Task: estimate the HSE result for Bi at the Sb position (BiSb) in Ag₃SbSe₃ (R3̄, No. 148) (1 in 4).
Answer: substitution energy -0.5 eV